r2SCAN meta-GGA predicts that the 99Ru Mössbauer spectrum of Y₃Ru₈B₆ [Fmmm] has an average isomer shift relative to Ru metal of -0.12 mm/s.
r2SCAN meta-GGA gives the 99Ru Mössbauer spectrum of Ru₃Ir₅ [I-4m2] an average isomer shift relative to Ru metal of -0.15 mm/s.
r2SCAN meta-GGA gives the 99Ru Mössbauer spectrum of V₅Ru₆Ir [Immm] an average isomer shift relative to Ru metal of 0.03 mm/s.
r2SCAN meta-GGA predicts that the 99Ru Mössbauer spectrum of Zr₃TaRu₄ [Pmmm] has an average isomer shift relative to Ru metal of -0.05 mm/s.